First-principles data

Calculations on ZnAgSO4F [C2/c] with BEEF-vdW yield a unit cell volume of 417.3 Å³ and a number of atoms in the cell of 32. With r²SCAN+U, we obtain for Mn7Ba3O10 [Pmmn] a unit cell volume (40 atoms) of 554.0 Å³. With DFT (PBEsol), we obtain for ScPO4 [Cmmm] a unit cell volume (Z = 2) of 114.4 Å³. With PET-OMat-S (machine-learned potential), we obtain for Hg3PbSeTe3 [R3m] a unit cell volume (hexagonal axes) of 910.1 Å³ and a number of formula units Z of 3. Calculations on CrMnAl [I4mm] with MACE-MPA-0 (machine-learned potential) yield a unit cell volume (Z = 2) of 73.10 Å³. With rev-vdW-DF2, we obtain for ZnHgTe2 [P21/m] a unit cell volume of 251.1 Å³, a number of formula units Z of 2 and a volume per atom of 31.38 Å³. Calculations on Fe3Cd [Pm-3n] with optPBE-vdW yield a unit cell volume (Z = 2) of 112.2 Å³. With DFT (r2SCAN), we obtain for Sn2FeZr6 [P-62m] a unit cell volume of 194.2 Å³ and a number of formula units Z of 1. Calculations on ZrCdN2 [R-3m] with DFT (PBEsol) yield a unit cell volume (hexagonal axes) of 150.8 Å³, a number of atoms in the cell of 12 and a volume per atom of 12.57 Å³. Calculations on LaMgNO [Pmc21] with hybrid DFT (HSE06) yield a unit cell volume of 130.7 Å³ and a number of atoms in the cell of 8. With r²SCAN+rVV10, we obtain for Ga2AgAsSe2 [I-4m2] a unit cell volume (Z = 2) of 286.9 Å³ and a volume per atom of 23.91 Å³. With r²SCAN+D4, we obtain for Ga2HgSe2 [R-3m] a unit cell volume (hexagonal axes, 15 atoms) of 401.4 Å³.